Q: What does r2SCAN+rVV10 give for ZnO(11-20) (P63mc) covered by RbO(011) (Immm)?
A: The work of separation is 0.594 J/m², the shortest distance across is 2.00 Å and the interface dipole is -2.64 eV.

Q: What does r2SCAN+rVV10 give for P63mc ZnO(10-10) on Pmc21 AlGaN2(010) [wurtzite (10-10)]?
A: The work of separation is 3.58 J/m², the shortest distance across is 1.92 Å and the interface dipole is -0.0877 eV.

Task: estimate the r2SCAN+rVV10 result for Cu(111) on top of ζ-Fe2N-structured W2C(101).
Answer: work of separation 3.44 J/m², work of adhesion (at most twice the metal's surface energy) 3.44 J/m² and spacing 1.76 Å

Task: estimate the r2SCAN+rVV10 result for CaPdF6(01-12) (R-3) covered by InGaN2(010) (Pmc21) [wurtzite (10-10)].
Answer: work of separation 1.03 J/m², shortest distance across 1.93 Å and interface dipole -0.998 eV

Q: What does r2SCAN+rVV10 give for Ge(111) (Fd-3m) covered by Bi2O2Te(101) (I4/mmm)?
A: The work of separation is 1.09 J/m² and the shortest distance across is 1.82 Å.

Q: What does r2SCAN+rVV10 give for W2C(111) (Pbcn) covered by Mo2C(111) (Pbcn)?
A: The work of separation is 6.91 J/m², the shortest distance across is 2.09 Å and the contact potential is -0.304 eV.

Task: estimate the r2SCAN+rVV10 result for P63/mmc Ti2AlN(0001) on Fm-3m Cu(100), fit 4.
Answer: work of separation 4.56 J/m², shortest distance across 2.52 Å and contact potential 0.290 eV

Task: estimate the r2SCAN+rVV10 result for NdB6(111) (Pm-3m) covered by Pt(111) (Fm-3m).
Answer: work of separation 3.59 J/m², shortest distance across 2.15 Å and contact potential 1.72 eV